Simulation summary

triclinic RuMo2S4 (P-1)
functional: r2SCAN
energy above hull: 5 meV/atom
cohesive energy: 5.03 eV/atom
density: 5.11 g/cm³

monoclinic C19H13ClO (Pc)
functional: r2SCAN+rVV10
energy above hull: 203 meV/atom
cohesive energy: 5.36 eV/atom
density: 1.41 g/cm³

tetragonal Rb4Ca3H10 (I4/mmm)
functional: r2SCAN
energy above hull: 7 meV/atom
cohesive energy: 2.39 eV/atom
density: 2.36 g/cm³

monoclinic CsKVCl6 (Cm)
functional: r2SCAN+U+rVV10
energy above hull: 28 meV/atom
density: 3.01 g/cm³

monoclinic Cs2GeOS2 (C2/m)
functional: r2SCAN+rVV10
energy above hull: 2 meV/atom
cohesive energy: 3.88 eV/atom
density: 3.80 g/cm³

monoclinic Rb2BiSbO4 (C2)
functional: r2SCAN
energy above hull: 7 meV/atom
cohesive energy: 3.76 eV/atom
density: 5.55 g/cm³
formation energy with spin-orbit coupling: -1.501 eV/atom

trigonal Ac3NpP2N8 (P-3m1)
functional: r2SCAN
energy above hull: 0.0 meV/atom
cohesive energy: 5.66 eV/atom
density: 8.82 g/cm³
formation energy with spin-orbit coupling: -1.372 eV/atom

monoclinic BiRuS (P2_1/c)
functional: r2SCAN
energy above hull: 0.0 meV/atom
cohesive energy: 4.20 eV/atom
density: 9.61 g/cm³
formation energy with spin-orbit coupling: -0.328 eV/atom